Calculated properties

Formula  Method  Remark  Barrier height for electrons going from CuAlSe2 to AlAs [eV]
F-43m AlAs(110) on I-42d CuAlSe2(110)  r2SCAN+rVV10  this method missed its lab check  -0.03